First-principles data

Within r2SCAN, Y3Zn [Immm, No. 71] is found to have a R at λ = 450 nm of 53 %, a R at λ = 550 nm of 50 %, a R at λ = 633 nm of 50 % and a R at λ = 650 nm of 50 %.

Pd9Au2Sb [P4/mmm, No. 123] was studied in r2SCAN, where its R at λ = 450 nm equals 57 %, its R at λ = 550 nm equals 61 %, its R at λ = 633 nm equals 64 % and its R at λ = 650 nm equals 65 %.

Within r²SCAN+rVV10, Zr3TaSe8 [R-3m, No. 166] is found to have a R at λ = 450 nm of 28 %, a R at λ = 550 nm of 44 %, a R at λ = 633 nm of 45 % and a R at λ = 650 nm of 45 %.

Zr2TiZnN [P4/mmm] was studied in r2SCAN, where its R at λ = 450 nm equals 54 %, its R at λ = 550 nm equals 49 %, its R at λ = 633 nm equals 52 % and its R at λ = 650 nm equals 52 %.

Within r2SCAN, Ti2VCo [Fm-3m] is found to have a R at λ = 450 nm of 56 %, a R at λ = 550 nm of 54 %, a R at λ = 633 nm of 53 % and a R at λ = 650 nm of 52 %.

Ag4SF4 [C2/m] was studied in r2SCAN, where its R at λ = 450 nm equals 15 %, its R at λ = 550 nm equals 18 %, its R at λ = 633 nm equals 33 % and its R at λ = 650 nm equals 35 %.

Ce2Ni3Os [R-3m, No. 166] was studied in r2SCAN, where its R at λ = 450 nm equals 58 %, its R at λ = 550 nm equals 64 %, its R at λ = 633 nm equals 65 % and its R at λ = 650 nm equals 64 %.

Au3SnSb [P21/m] was studied in r²SCAN+rVV10, where its R at λ = 450 nm equals 57 %, its R at λ = 550 nm equals 54 %, its R at λ = 633 nm equals 56 % and its R at λ = 650 nm equals 57 %.

Er5Si3 [P63/mcm] was studied in r2SCAN, where its R at λ = 450 nm equals 49 %, its R at λ = 550 nm equals 46 %, its R at λ = 633 nm equals 50 % and its R at λ = 650 nm equals 50 %.

Sc3TeS [P21/m, No. 11] was studied in r2SCAN, where its R at λ = 450 nm equals 35 %, its R at λ = 550 nm equals 44 %, its R at λ = 633 nm equals 48 % and its R at λ = 650 nm equals 49 %.

Y6Mg5Zn [Cmmm, No. 65] was studied in r2SCAN, where its R at λ = 450 nm equals 53 %, its R at λ = 550 nm equals 52 %, its R at λ = 633 nm equals 55 % and its R at λ = 650 nm equals 55 %.

Within r²SCAN+rVV10, Sr2La4Sb3O2 [I4/mmm, No. 139] is found to have a R at λ = 450 nm of 36 %, a R at λ = 550 nm of 28 %, a R at λ = 633 nm of 22 % and a R at λ = 650 nm of 23 %.

Within r2SCAN, L10 CrPt [P4/mmm] is found to have a R at λ = 450 nm of 67 %, a R at λ = 550 nm of 58 %, a R at λ = 633 nm of 48 % and a R at λ = 650 nm of 48 %.

Within r2SCAN, Sc6As2TeS3 [C2/m, No. 12] is found to have a R at λ = 450 nm of 27 %, a R at λ = 550 nm of 28 %, a R at λ = 633 nm of 27 % and a R at λ = 650 nm of 27 %.

Within r2SCAN, SrAl3 [P63/mmc, No. 194] is found to have a R at λ = 450 nm of 60 %, a R at λ = 550 nm of 56 %, a R at λ = 633 nm of 60 % and a R at λ = 650 nm of 59 %.

Ag15In4Ga [P4/mmm, No. 123] was studied in r2SCAN, where its R at λ = 450 nm equals 68 %, its R at λ = 550 nm equals 86 %, its R at λ = 633 nm equals 87 % and its R at λ = 650 nm equals 87 %.

Au5Ga2Ge2 [C2/m, No. 12] was studied in r2SCAN, where its R at λ = 450 nm equals 68 %, its R at λ = 550 nm equals 73 %, its R at λ = 633 nm equals 74 % and its R at λ = 650 nm equals 74 %.

Within r²SCAN+rVV10, La4BiAsTe2 [P2/m, No. 10] is found to have a R at λ = 450 nm of 32 %, a R at λ = 550 nm of 30 %, a R at λ = 633 nm of 28 % and a R at λ = 650 nm of 27 %.

Ca5IrAu2 [Pbam] was studied in r2SCAN, where its R at λ = 450 nm equals 51 %, its R at λ = 550 nm equals 55 %, its R at λ = 633 nm equals 55 % and its R at λ = 650 nm equals 56 %.

Ca2ZnAl6 [C2/m, No. 12] was studied in r2SCAN, where its R at λ = 450 nm equals 69 %, its R at λ = 550 nm equals 68 %, its R at λ = 633 nm equals 69 % and its R at λ = 650 nm equals 68 %.

SmPtAl [Pnma, No. 62] was studied in r2SCAN, where its R at λ = 450 nm equals 50 %, its R at λ = 550 nm equals 50 %, its R at λ = 633 nm equals 56 % and its R at λ = 650 nm equals 57 %.

Within r2SCAN, Y2Ni3ZnSi4 [P-4m2, No. 115] is found to have a R at λ = 450 nm of 45 %, a R at λ = 550 nm of 46 %, a R at λ = 633 nm of 42 % and a R at λ = 650 nm of 42 %.

Within r2SCAN, YMg3Cu3 [P63/m, No. 176] is found to have a R at λ = 450 nm of 63 %, a R at λ = 550 nm of 70 %, a R at λ = 633 nm of 73 % and a R at λ = 650 nm of 73 %.

Within r2SCAN, PdCuAgAu [P4mm, No. 99] is found to have a R at λ = 450 nm of 55 %, a R at λ = 550 nm of 63 %, a R at λ = 633 nm of 68 % and a R at λ = 650 nm of 68 %.